| compound | space group | functional | result |
|---|---|---|---|
| Ti₄RhCu₃ | P4mm, No. 99 | DFT-LDA | unit cell volume 108.9 Å³; number of formula units Z 1 |
| NaH₄N₃C₃O₄ | P-1, No. 2 | PBE+D3(BJ) | unit cell volume (30 atoms) 296.1 Å³; volume per atom 9.870 Å³ |
| Ba₂SrSn₃O₉ | Cmmm, No. 65 | rigid-ion Morse (force field) | unit cell volume 415.4 Å³; number of atoms in the cell 30 |
| Ga₂NP | P-4m2, No. 115 | GGA-PBEsol | unit cell volume (Z = 2) 122.2 Å³; volume per atom 15.27 Å³ |
| Mg4CdZnN4 | I212121 | r²SCAN | unit cell volume 1012 Å³; number of formula units Z 8 |
| TiYSc₂O₆ | R32, No. 155 | r²SCAN | unit cell volume (hexagonal axes) 367.6 Å³; number of atoms in the cell 30; volume per atom 12.25 Å³ |
| CsLi₂F₃ | I4/mmm, No. 139 | r2SCAN-L | unit cell volume (12 atoms) 159.8 Å³; volume per atom 13.32 Å³ |
| HfBO | P-3m1, No. 164 | r2SCAN+rVV10 | unit cell volume 70.62 Å³; number of formula units Z 2; volume per atom 11.77 Å³ |
| HoBeSi | P-6m2, No. 187 | r²SCAN | unit cell volume 51.63 Å³; number of formula units Z 1; volume per atom 17.21 Å³ |
| BeZn3Se4 | P-43m | GGA-PBEsol | unit cell volume 167.0 Å³; number of atoms in the cell 8 |
| YHfSn | I4/mmm, No. 139 | GGA-PBEsol | unit cell volume (Z = 4) 297.6 Å³ |
| La₃Au₃Bi₄ | I-43d, No. 220 | HSE | unit cell volume 1110 Å³; number of atoms in the cell 40 |